First-principles data

Rh2B (Pnma, #62), neutral Rh monovacancy (V_Rh), Rh-rich chemical potential, lattice site 4c, frac. coords. [0.12, 0.25, 0.6] by r2SCAN => ΔEf 1.21 eV
AlCu3Ca4 (Pmm2, #25), neutral Al monovacancy (V_Al), 32-atom supercell, referenced to the pure elements by r2SCAN => ΔEf 0.80 eV
Sn3AgPd5 (P63/mcm, #193), neutral Pd monovacancy (V_Pd) (11-fold site), 36-atom supercell, referenced to the pure elements by r²SCAN+SOC (remark: doubtful: it includes the strain energy of another functional's geometry) => ΔEf 0.75 eV
InNiRbCl6 (P312, #149), neutral In interstitial (In_i), 27-atom supercell, referenced to the pure elements by SCAN+rVV10 (remark: doubtful: it includes the strain energy of another functional's geometry) => ΔEf 1.17 eV
In2TiO5 (Pnma), neutral O vacancy, site 4c at 0.35 0.25 0.5, O-rich by r2SCAN => ΔEf 4.55 eV
Nb3Br8, neutral Br monovacancy (V_Br) (site 2 of 4) in a sheet, Br-rich limit, 33-atom supercell by r2SCAN => ΔEf 3.59 eV
Ir3Si2 (P-3m1, #164), neutral Ir monovacancy (V_Ir), under iridium-rich conditions by r2SCAN => ΔEf 2.10 eV
Ga5CuTe8 (C2, #5), neutral Ga monovacancy (V_Ga) (site 1 of 4), 42-atom supercell, referenced to the pure elements by PET-OMAD-S (machine-learned potential) => ΔEf 1.84 eV